According to r2SCAN with spin-orbit coupling, paraelectric SbSI has a VB-edge spin splitting Δv from r2SCAN of 0.000 meV, a Rashba spin-orbit coupling strength at the top of the valence band in r2SCAN of 0.00 eV Å, a r2SCAN spin splitting at the conduction band minimum of 0.000 meV, an αR (CBM, r2SCAN) of 0.00 eV Å and a ΔE_valley (VBM, r2SCAN) of 0.000 meV.
At the r2SCAN with spin-orbit coupling level, cubic Ca2Sn (Fm-3m) shows a VB-edge spin splitting Δv from r2SCAN of 0.000 meV, a Rashba spin-orbit coupling strength at the top of the valence band in r2SCAN of 0.00 eV Å, a r2SCAN spin splitting at the conduction band minimum of 0.000 meV, an αR (CBM, r2SCAN) of 0.00 eV Å and a ΔE_valley (VBM, r2SCAN) of 0.000 meV.
At the r2SCAN with spin-orbit coupling level, Rb2PtAs2 (Cmcm) shows a VB-edge spin splitting Δv from r2SCAN of 0.000 meV, a Rashba spin-orbit coupling strength at the top of the valence band in r2SCAN of 0.00 eV Å, a r2SCAN spin splitting at the conduction band minimum of 0.000 meV, an αR (CBM, r2SCAN) of 0.00 eV Å and a ΔE_valley (VBM, r2SCAN) of 0.000 meV.
At the r2SCAN with spin-orbit coupling level, MgBeTe2 (Pna21) shows a VB-edge spin splitting Δv from r2SCAN of 0.000 meV, a Rashba spin-orbit coupling strength at the top of the valence band in r2SCAN of 0.07 eV Å, a proportion of spin along one axis at the top of the valence band (r2SCAN meta-GGA) of 75 %, a r²SCAN-calculated overall uniaxial share of spin polarisation at the valence band edge of 64 % and a r2SCAN spin splitting at the conduction band minimum of 1 meV.
At the r2SCAN with spin-orbit coupling level, Tl3SbS3 (R3m) shows a VB-edge spin splitting Δv from r2SCAN of 0.000 meV, a Rashba spin-orbit coupling strength at the top of the valence band in r2SCAN of 0.02 eV Å, a r2SCAN spin splitting at the conduction band minimum of 514 meV and a ΔE_valley (VBM, r2SCAN) of 0.000 meV.
According to r2SCAN with spin-orbit coupling, PbHfO3 (R3c) has a VB-edge spin splitting Δv from r2SCAN of 11 meV, a Rashba spin-orbit coupling strength at the top of the valence band in r2SCAN of 0.25 eV Å, a proportion of spin along one axis at the top of the valence band (r2SCAN meta-GGA) of 85 %, a r²SCAN-calculated overall uniaxial share of spin polarisation at the valence band edge of 50 % and a r2SCAN spin splitting at the conduction band minimum of 15 meV.
At the r2SCAN with spin-orbit coupling level, PbCO3 (P213) shows a VB-edge spin splitting Δv from r2SCAN of 3 meV, a r2SCAN spin splitting at the conduction band minimum of 86 meV, an αR (CBM, r2SCAN) of 0.58 eV Å, a proportion of conduction band edge spin polarization along one axis, r2SCAN meta-GGA of 33 % and an overall proportion of CBM spin polarization along one axis from r2SCAN of 33 %.
At the r2SCAN with spin-orbit coupling level, Li2Hg2S3 (I-4m2) shows a VB-edge spin splitting Δv from r2SCAN of 6 meV, a Rashba spin-orbit coupling strength at the top of the valence band in r2SCAN of 0.26 eV Å, a r2SCAN spin splitting at the conduction band minimum of 1 meV, an αR (CBM, r2SCAN) of 0.14 eV Å and a proportion of conduction band edge spin polarization along one axis, r2SCAN meta-GGA of 50 %.